Computed values

Task: estimate the r²SCAN result for Ru3MoP2 (space group #26).
Answer: unscreened free-electron (Drude) plasma energy 1.84 eV, lowest of the three principal unscreened plasma energies 1.35 eV, α_s (opaque sample) 41 %, visible light transmission (VLT) through a 10 nm film 13 %, hyperbolic spectral bandwidth Δ(ħω) 0.00 eV and mean ε2 over 800–2500 nm (interband only, no Drude term) 38

Task: estimate the r²SCAN result for Ta3NbZn8 (space group P3m1).
Answer: unscreened free-electron (Drude) plasma energy 2.58 eV, lowest of the three principal unscreened plasma energies 2.39 eV, lowest volume plasmon energy E_p 17.16 eV, −Re(ε)/Im(ε) at a wavelength of 633 nm 0.22, α_s (opaque sample) 42 % and visible light transmission (VLT) through a 10 nm film 26 %

Q: What does r²SCAN give for InZn2Zr2 (space group #65)?
A: The unscreened free-electron (Drude) plasma energy is 3.34 eV, the lowest of the three principal unscreened plasma energies is 3.01 eV, the lowest volume plasmon energy E_p is 15.06 eV, the α_s (opaque sample) is 47 %, the visible light transmission (VLT) through a 10 nm film is 24 % and the hyperbolic spectral bandwidth Δ(ħω) is 0.00 eV.

Q: What does r²SCAN give for Ga3Au5Ba (space group #63)?
A: The unscreened free-electron (Drude) plasma energy is 3.86 eV, the lowest of the three principal unscreened plasma energies is 3.31 eV, the lowest volume plasmon energy E_p is 10.88 eV, the −Re(ε)/Im(ε) at a wavelength of 633 nm is 0.65, the α_s (opaque sample) is 34 % and the visible light transmission (VLT) through a 10 nm film is 28 %.

Task: estimate the r²SCAN result for NiSrSi (space group #198).
Answer: unscreened free-electron (Drude) plasma energy 2.45 eV, lowest volume plasmon energy E_p 13.10 eV, α_s (opaque sample) 46 %, visible light transmission (VLT) through a 10 nm film 24 % and mean ε2 over 800–2500 nm (interband only, no Drude term) 28

Q: What does r²SCAN give for Co2Gd2Br (space group #187)?
A: The unscreened free-electron (Drude) plasma energy is 2.49 eV, the lowest of the three principal unscreened plasma energies is 1.30 eV, the lowest volume plasmon energy E_p is 10.05 eV, the α_s (opaque sample) is 57 %, the visible light transmission (VLT) through a 10 nm film is 32 % and the hyperbolic spectral bandwidth Δ(ħω) is 0.00 eV.

Task: estimate the r²SCAN result for Pd6Ca2Te (space group #12).
Answer: unscreened free-electron (Drude) plasma energy 3.35 eV, lowest of the three principal unscreened plasma energies 2.89 eV, lowest volume plasmon energy E_p 10.19 eV, −Re(ε)/Im(ε) at a wavelength of 633 nm 0.11, α_s (opaque sample) 43 % and visible light transmission (VLT) through a 10 nm film 33 %

Q: What does r²SCAN give for MoSi (space group #62)?
A: The unscreened free-electron (Drude) plasma energy is 1.55 eV, the lowest of the three principal unscreened plasma energies is 1.11 eV, the lowest volume plasmon energy E_p is 22.18 eV, the α_s (opaque sample) is 46 %, the visible light transmission (VLT) through a 10 nm film is 24 % and the hyperbolic spectral bandwidth Δ(ħω) is 0.00 eV.

Task: estimate the r²SCAN result for SnIn (space group #123).
Answer: unscreened free-electron (Drude) plasma energy 9.75 eV, lowest of the three principal unscreened plasma energies 9.00 eV, lowest volume plasmon energy E_p 12.10 eV, −Re(ε)/Im(ε) at a wavelength of 633 nm 1.8, α_s (opaque sample) 13 % and visible light transmission (VLT) through a 10 nm film 12 %

Q: What does r²SCAN give for Ag3Sb (space group #59)?
A: The unscreened free-electron (Drude) plasma energy is 3.36 eV, the lowest of the three principal unscreened plasma energies is 3.05 eV, the lowest volume plasmon energy E_p is 10.83 eV, the α_s (opaque sample) is 39 %, the visible light transmission (VLT) through a 10 nm film is 16 % and the hyperbolic spectral bandwidth Δ(ħω) is 0.00 eV.

Task: estimate the r²SCAN result for PdSrGeN (space group #129).
Answer: unscreened free-electron (Drude) plasma energy 3.38 eV, lowest of the three principal unscreened plasma energies 2.52 eV, lowest volume plasmon energy E_p 10.54 eV, α_s (opaque sample) 62 %, visible light transmission (VLT) through a 10 nm film 51 % and hyperbolic spectral bandwidth Δ(ħω) 0.00 eV

Task: estimate the r²SCAN result for In3Zn2 (space group #194).
Answer: unscreened free-electron (Drude) plasma energy 6.70 eV, lowest of the three principal unscreened plasma energies 6.50 eV, lowest volume plasmon energy E_p 11.26 eV, −Re(ε)/Im(ε) at a wavelength of 633 nm 1.5, α_s (opaque sample) 16 % and visible light transmission (VLT) through a 10 nm film 14 %

Task: estimate the r²SCAN result for DyNiC2 (space group Amm2).
Answer: unscreened free-electron (Drude) plasma energy 3.24 eV, lowest of the three principal unscreened plasma energies 1.96 eV, lowest volume plasmon energy E_p 16.66 eV, interband transition threshold 0.41 eV, α_s (opaque sample) 57 % and visible light transmission (VLT) through a 10 nm film 34 %

Q: What does r²SCAN give for AlCo2Pr2 (space group #71)?
A: The unscreened free-electron (Drude) plasma energy is 3.35 eV, the lowest of the three principal unscreened plasma energies is 2.66 eV, the lowest volume plasmon energy E_p is 13.04 eV, the −Re(ε)/Im(ε) at a wavelength of 633 nm is 0.18, the α_s (opaque sample) is 41 % and the visible light transmission (VLT) through a 10 nm film is 23 %.

Q: What does r²SCAN give for Pt2LaSrP2 (space group #194)?
A: The unscreened free-electron (Drude) plasma energy is 3.81 eV, the lowest of the three principal unscreened plasma energies is 0.58 eV, the lowest volume plasmon energy E_p is 13.95 eV, the α_s (opaque sample) is 53 %, the visible light transmission (VLT) through a 10 nm film is 47 % and the hyperbolic spectral bandwidth Δ(ħω) is 0.30 eV.

Q: What does r²SCAN give for Rh5TiZr2 (space group #55)?
A: The unscreened free-electron (Drude) plasma energy is 3.09 eV, the lowest of the three principal unscreened plasma energies is 2.90 eV, the lowest volume plasmon energy E_p is 10.07 eV, the α_s (opaque sample) is 43 %, the visible light transmission (VLT) through a 10 nm film is 19 % and the hyperbolic spectral bandwidth Δ(ħω) is 0.00 eV.